CsK2RbI2Br2 (I-4m2) / PET-OMat-S+D3(BJ) (machine-learned potential) / unit cell volume: 720.3 Å³ / number of formula units Z: 2